Ce2Al3Ge4 (Cmce)
functional: r2SCAN meta-GGA
DOS at the Fermi level: 0.38 per eV per atom

Pd6Cu5Bi (Cmmm)
functional: r2SCAN meta-GGA
DOS at the Fermi level: 0.31 per eV per atom

YMgPt4Si2 (Amm2)
functional: r2SCAN meta-GGA
DOS at the Fermi level: 0.30 per eV per atom

V2RuGe (P21/m)
functional: r2SCAN meta-GGA
DOS at the Fermi level: 0.67 per eV per atom

Y4PtTeS2 (P2/m)
functional: r2SCAN meta-GGA
DOS at the Fermi level: 0.61 per eV per atom

MgAg5Zn6 (Immm)
functional: r2SCAN meta-GGA
DOS at the Fermi level: 0.24 per eV per atom

Ba3Ag4Sn4 (Immm)
functional: r2SCAN meta-GGA
DOS at the Fermi level: 0.47 per eV per atom

La3Ni8Au (R3m)
functional: r2SCAN meta-GGA
DOS at the Fermi level: 0.54 per eV per atom

ScMgRhCu (F-43m)
functional: r2SCAN meta-GGA
DOS at the Fermi level: 0.66 per eV per atom

ScMoAl (Imma)
functional: r2SCAN meta-GGA
DOS at the Fermi level: 0.69 per eV per atom

Y5In2Si2 (Cmce)
functional: r2SCAN meta-GGA
DOS at the Fermi level: 0.81 per eV per atom

Pt5As2 (C2/c)
functional: r2SCAN meta-GGA
DOS at the Fermi level: 0.45 per eV per atom

Ba2PdIn4Ga3 (P-4m2)
functional: r2SCAN meta-GGA
DOS at the Fermi level: 0.52 per eV per atom

CuCm2O4 (I4/mmm)
functional: r²SCAN+U
DOS at the Fermi level: 0.14 per eV per atom

BaSc4O6 (Cmcm)
functional: r2SCAN meta-GGA
DOS at the Fermi level: 0.40 per eV per atom

PaHCl (R-3m)
functional: r²SCAN+rVV10
DOS at the Fermi level: 0.63 per eV per atom